{"compound": "In5GaI6", "space_group": "No. 12", "method": "r²SCAN+rVV10", "average QTAIM charge of In [e]": 0.62, "average QTAIM charge of Ga [e]": 0.56, "average QTAIM charge of I [e]": -0.61}